Computed values

## Au-Bi compound AuBi3 (P4/mmm)
PBEsol results
unit-cell volume: 120.5 Å³
number of atoms in the cell: 4

## La2BC (P21/m)
r2SCAN results
unit-cell volume (16 atoms): 384.3 Å³

## Ba6Po5Se (C2/m)
r2SCAN+rVV10 results
unit-cell volume: 1055 Å³
number of atoms in the cell: 24

## RbSb2(PO4)(SO4)2 (P-1)
r2SCAN results
unit-cell volume (Z = 2): 530.6 Å³
volume per atom: 14.74 Å³

## rock-salt rubidium bromide
PBE+D3 results
unit-cell volume: 344.3 Å³
number of formula units Z: 4

## Sn3GeSi2 (I-4m2)
r2SCAN results
unit-cell volume: 332.2 Å³
number of formula units Z: 2
volume per atom: 27.69 Å³

## lithium ruthenium phosphide LiRuP (P4/nmm)
PBEsol results
unit-cell volume (6 atoms): 90.00 Å³

## Sn3Ge8Si (P3m1)
MACE-MPA-0 (machine-learned potential) results
unit-cell volume: 312.0 Å³
number of formula units Z: 1
volume per atom: 26.00 Å³

## K5CmO5 (C2/m)
r2SCAN results
unit-cell volume: 420.4 Å³
number of atoms in the cell: 22

## Bi2MoO6 (Cmce)
PBEsol results
unit-cell volume (36 atoms): 476.3 Å³

## Na2FeSn(PO4)3 (C2)
r2SCAN+U results
unit-cell volume (76 atoms): 959.1 Å³
volume per atom: 12.62 Å³

## KPt2Si2 (P4/nmm)
r2SCAN results
unit-cell volume: 183.8 Å³
number of atoms in the cell: 10
volume per atom: 18.38 Å³

## Nb2C (diniobium carbide) (P-3m1)
PBEsol results
unit-cell volume: 41.44 Å³
number of formula units Z: 1

## Sn4Ge3Si3 (Imm2)
PBEsol results
unit-cell volume (20 atoms): 525.4 Å³
volume per atom: 26.27 Å³

## CaB3O3(OH)5·4H2O (P21/c)
vdW-DF3-opt2 results
remark: it relaxed far from the starting structure
unit-cell volume (116 atoms): 941.9 Å³
volume per atom: 8.120 Å³

## Y-Ir-Ni compound Y2IrNi (P21/m)
PET-OMat-S (machine-learned potential) results
unit-cell volume: 168.0 Å³
number of atoms in the cell: 8